Computed values

compound & space group & method & remark & result \\
\hline
Sc4V23GaGe24 & C2 & DFT-r2SCAN & - & unit cell volume (Z = 2) 1571 Å³ \\
SrMgAgIn2 intermetallic & Imm2, #44 & DFT-r2SCAN & - & unit cell volume 263.5 Å³; number of formula units Z 2; volume per atom 26.35 Å³ \\
ordered Si0.5Sn0.5 & P-6m2, #187 & WC & - & volume of the conventional unit cell (8 atoms) 211.5 Å³; volume per atom 26.44 Å³ \\
Ge2AsS2 & C2/m, #12 & vdW-DF-cx & - & volume of the unit cell 436.4 Å³; number of atoms in the cell 20 \\
La(SeO4)Br & C2/m & DFT-r2SCAN & - & cell volume 524.4 Å³; number of atoms in the cell 28; volume per atom 18.73 Å³ \\
AgAuSn6Bi2 & P2 & DFT-r2SCAN & - & unit-cell volume (10 atoms) 269.5 Å³; volume per atom 26.95 Å³ \\
Mg3LuSc2 & P-3m1 & DFT (LDA) & - & conventional cell volume 134.0 Å³; number of atoms in the cell 6 \\
W2PtPd3 intermetallic & Pmm2, #25 & BLYP & - & conventional cell volume (6 atoms) 95.68 Å³ \\
Ag & Fm-3m, #225 & DFT-PBE & - & volume of the conventional unit cell (4 atoms) 71.44 Å³; volume per atom 17.86 Å³ \\
La2FeIr4Ge3 & P-4m2 & DFT-HSE06 & not the ground state & unit-cell volume (Z = 1) 184.1 Å³ \\
SnSi3 (tin silicide) & Cm, #8 & DFT-PBEsol & - & volume of the unit cell 370.9 Å³; number of formula units Z 4 \\
Cd2GeSiP4 & I-4 & DFT-HSE06 & - & conventional cell volume 349.6 Å³; number of formula units Z 2 \\
MgCu2SnTe3Se & Cm, #8 & HSEsol & - & unit-cell volume 442.9 Å³; number of formula units Z 2 \\
AgNCO & P21/m, #11 & SevenNet-l3i5+D3(BJ) (machine-learned potential) & - & cell volume V 114.8 Å³; number of formula units Z 2 \\
BaAg2F6 (barium silver fluoride) & P-31m, #162 & DFT-r2SCAN & - & unit cell volume 160.4 Å³; number of atoms in the cell 9 \\
TaNbP2O10 & Pm, #6 & DFT-r2SCAN & - & conventional cell volume 172.5 Å³; number of formula units Z 1; volume per atom 12.32 Å³ \\
GdPt2 & Fd-3m & DFT-PBE & - & cell volume (Z = 8) 461.0 Å³ \\
Al2(HPO4)(H2PO4)(PO4) & P1 & DFT-r2SCAN & - & cell volume (Z = 1) 269.2 Å³ \\
Cd2CoAs2O8 & P-1 & DFT-PBEsol & - & unit-cell volume (13 atoms) 169.5 Å³ \\
SrCu2GeS4 & I-42m & DFT-r2SCAN & - & unit cell volume (16 atoms) 326.0 Å³ \\
L12 TiIr3 & - & PET-OMat-S (machine-learned potential) & - & unit-cell volume (4 atoms) 58.19 Å³ \\
NbAg3Zn2 intermetallic & P4/mmm, #123 & PET-OMat-S (machine-learned potential) & - & cell volume (Z = 1) 100.0 Å³; volume per atom 16.67 Å³ \\
Sc2InP (scandium indium phosphide) & C2/m, #12 & DFT-PBEsol & - & unit cell volume 169.7 Å³; number of formula units Z 2 \\
Ti4Cr2In3C3 (titanium chromium indium carbide) & C2/c, #15 & DFT-r2SCAN & - & cell volume (Z = 4) 690.7 Å³; volume per atom 14.39 Å³ \\